Computed values

According to r2SCAN+rVV10, AlGaMgTeSe<sub>3</sub> (space group P1) has an isochoric heat capacity C<sub>V</sub> at T = 50 K of 56.7 J/(mol K), an isochoric heat capacity C<sub>V</sub> at T = 100 K of 105.7 J/(mol K), an isochoric heat capacity C<sub>V</sub> at T = 200 K of 148.4 J/(mol K), an isochoric heat capacity C<sub>V</sub> at T = 298 K of 161.7 J/(mol K), an isochoric heat capacity C<sub>V</sub> at T = 600 K of 170.8 J/(mol K) and an isochoric heat capacity C<sub>V</sub> at T = 1000 K of 173.6 J/(mol K).
According to r2SCAN+rVV10, GdTlTe<sub>2</sub> (space group R-3m) has an isochoric heat capacity C<sub>V</sub> at T = 50 K of 64.4 J/(mol K), an isochoric heat capacity C<sub>V</sub> at T = 100 K of 88.0 J/(mol K), an isochoric heat capacity C<sub>V</sub> at T = 200 K of 96.4 J/(mol K), an isochoric heat capacity C<sub>V</sub> at T = 298 K of 98.4 J/(mol K), an isochoric heat capacity C<sub>V</sub> at T = 600 K of 99.6 J/(mol K) and an isochoric heat capacity C<sub>V</sub> at T = 1000 K of 99.6 J/(mol K).
At the r2SCAN+U level, SrCaCo(PO4)2 (space group P-1) shows an isochoric heat capacity C<sub>V</sub> at T = 50 K of 39 J/(mol K), an isochoric heat capacity C<sub>V</sub> at T = 100 K of 100 J/(mol K), an isochoric heat capacity C<sub>V</sub> at T = 200 K of 178 J/(mol K), an isochoric heat capacity C<sub>V</sub> at T = 298 K of 224 J/(mol K), an isochoric heat capacity C<sub>V</sub> at T = 600 K of 286 J/(mol K) and an isochoric heat capacity C<sub>V</sub> at T = 1000 K of 308 J/(mol K).
According to r2SCAN, h-InYO<sub>3</sub> has an isochoric heat capacity C<sub>V</sub> at T = 50 K of 14.5 J/(mol K), an isochoric heat capacity C<sub>V</sub> at T = 100 K of 42.0 J/(mol K), an isochoric heat capacity C<sub>V</sub> at T = 200 K of 81.0 J/(mol K), an isochoric heat capacity C<sub>V</sub> at T = 298 K of 100.0 J/(mol K), an isochoric heat capacity C<sub>V</sub> at T = 600 K of 117.5 J/(mol K) and an isochoric heat capacity C<sub>V</sub> at T = 1000 K of 122.0 J/(mol K).
According to r2SCAN+rVV10, BaPo (space group Fm-3m) has an isochoric heat capacity C<sub>V</sub> at T = 50 K of 35.6 J/(mol K), an isochoric heat capacity C<sub>V</sub> at T = 100 K of 45.6 J/(mol K), an isochoric heat capacity C<sub>V</sub> at T = 200 K of 48.8 J/(mol K), an isochoric heat capacity C<sub>V</sub> at T = 298 K of 49.4 J/(mol K), an isochoric heat capacity C<sub>V</sub> at T = 600 K of 49.8 J/(mol K) and an isochoric heat capacity C<sub>V</sub> at T = 1000 K of 49.8 J/(mol K).
According to r2SCAN, NdCsO<sub>2</sub> (space group P6<sub>3</sub>/mmc) has an isochoric heat capacity C<sub>V</sub> at T = 50 K of 28.4 J/(mol K), an isochoric heat capacity C<sub>V</sub> at T = 100 K of 54.0 J/(mol K), an isochoric heat capacity C<sub>V</sub> at T = 200 K of 80.0 J/(mol K), an isochoric heat capacity C<sub>V</sub> at T = 298 K of 89.6 J/(mol K), an isochoric heat capacity C<sub>V</sub> at T = 600 K of 97.2 J/(mol K) and an isochoric heat capacity C<sub>V</sub> at T = 1000 K of 98.8 J/(mol K).
According to r2SCAN, Ca<sub>2</sub>Ba<sub>3</sub>Si<sub>2</sub>N<sub>6</sub> (space group C2/c) has an isochoric heat capacity C<sub>V</sub> at T = 50 K of 57 J/(mol K), an isochoric heat capacity C<sub>V</sub> at T = 100 K of 124 J/(mol K), an isochoric heat capacity C<sub>V</sub> at T = 200 K of 204 J/(mol K), an isochoric heat capacity C<sub>V</sub> at T = 298 K of 250 J/(mol K), an isochoric heat capacity C<sub>V</sub> at T = 600 K of 299 J/(mol K) and an isochoric heat capacity C<sub>V</sub> at T = 1000 K of 315 J/(mol K).
At the r2SCAN+rVV10 level, Al<sub>2</sub>Ag<sub>2</sub>Te<sub>3</sub>Se (space group C2) shows an isochoric heat capacity C<sub>V</sub> at T = 50 K of 86.4 J/(mol K), an isochoric heat capacity C<sub>V</sub> at T = 100 K of 136.8 J/(mol K), an isochoric heat capacity C<sub>V</sub> at T = 200 K of 175.2 J/(mol K), an isochoric heat capacity C<sub>V</sub> at T = 298 K of 187.2 J/(mol K), an isochoric heat capacity C<sub>V</sub> at T = 600 K of 196.0 J/(mol K) and an isochoric heat capacity C<sub>V</sub> at T = 1000 K of 198.4 J/(mol K).